DFT results

We ran r²SCAN on sodium nickel oxide (NaNi2O4) (C2/m) (spin polarization neglected) and found that its calculated band gap is 0.00 eV. We ran r²SCAN on a Heusler LuCu2In(110) slab (Fm-3m) and found that its work function is 3.86 eV. We ran revPBE on TiAu (P4/nmm) (on the lattice of TiCu) and found that its density of states within about 0.2 eV of the Fermi level is 0.420 states/eV per atom and its mean Fermi velocity is 5.113 10⁵ m/s. When magnesium nickel copper boride (Mg2Ni4Cu2B) (I4/mmm) is calculated with r²SCAN, the density is 6.73 g/cm³, the cohesive energy is 4.18 eV/atom and the states at Fermi level is 0.358 per eV per atom. When the Nb-Fe-Co-Zn compound NbFeCoZn (F-43m) is calculated with r²SCAN, the bulk modulus is 157 GPa. When Ba2SrN3H3 (I4mm) (window: 50 400) is calculated with r²SCAN, the strongest Raman line between 50 and 400 cm⁻¹ is 187 cm⁻¹, the scattering efficiency of the strongest Raman line between 50 and 400 cm⁻¹ is 204.5 10⁻⁹ per cm and steradian, the scattering efficiency of all the Raman lines between 50 and 400 cm⁻¹, longitudinal ones aside is 474.9 10⁻⁹ per cm and steradian, the share of the strongest Raman line between 50 and 400 cm⁻¹ in the spectrum's area is 27 % and the highest vibration at Γ, without the longitudinal shift is 3362 cm⁻¹. We ran r2SCAN, from the optical spectrum on Na2Li2Cu4S5 (R-3m) (wavelength: 800, thickness: 10) and found that its plasma energy of the free electrons is 3.01 eV. When silicon-site arsenic (site 1 of 5) in W3GeSi5 (Cm) (sublattice concentration 1/15) is calculated with r²SCAN, the density of states within about 0.4 eV of the Fermi level is 0.150 states/eV per atom.